First-principles data

Crystal & Symmetry & Functional & Cell volume V [Å³] & Number of atoms in the cell \\
\hline
Ag4 Nb3 & I4/mmm, #139 & r2SCAN & 247.1 & 14 \\